Calculated properties

Q: What does MACE-MPA-0+D3(BJ) (machine-learned potential) give for Al2HfO6Sn (space group P4/mmm)?
A: The volume of the conventional unit cell is 101.6 Å³, the number of atoms in the cell is 10 and the volume per atom is 10.16 Å³.

Q: What does WC give for elemental selenium (space group Pm-3m)?
A: The volume of the conventional unit cell (1 atom) is 22.76 Å³ and the volume per atom is 22.76 Å³.

Q: What does MACE-MPA-0 (machine-learned potential) give for Bi2Cu3PS6 (space group P-3m1)?
A: The volume of the conventional unit cell is 223.0 Å³ and the number of formula units Z is 1.

Task: estimate the r²SCAN result for Cr8V (space group I4/mmm).
Answer: volume of the conventional unit cell 206.9 Å³ and number of formula units Z 2

Q: What does r2SCAN+rVV10 give for VPt3Se5Te3 (space group P3m1)?
A: The volume of the conventional unit cell (Z = 1) is 268.9 Å³.

Task: estimate the PET-MAD-S 1.6 (machine-learned potential) result for RbInTe2 (space group I4/mcm).
Answer: volume of the conventional unit cell (Z = 4) 594.5 Å³

Task: estimate the GGA-PBEsol result for cubic strontium zirconium trioxide (space group Pm-3m).
Answer: volume of the conventional unit cell 70.45 Å³ and number of atoms in the cell 5

Task: estimate the r2SCAN+rVV10 result for Cu2TiO3(SeO3) (space group P-1).
Answer: volume of the conventional unit cell (Z = 2) 236.8 Å³

Q: What does HSE06+D3(BJ) give for Br7IMg2V2 (space group Cm) (remark: not the ground state)?
A: The volume of the conventional unit cell is 621.0 Å³ and the number of formula units Z is 2.

Q: What does GGA-PBEsol give for AlInPt6 (space group P4/mmm)?
A: The volume of the conventional unit cell (8 atoms) is 121.8 Å³.

Q: What does GGA-PBE give for Ge9Si6Sn (space group P3m1)?
A: The volume of the conventional unit cell is 370.9 Å³, the number of formula units Z is 1 and the volume per atom is 23.18 Å³.

Task: estimate the B3LYP result for CuO24Pb7Zr8 (space group P1).
Answer: volume of the conventional unit cell (Z = 1) 603.6 Å³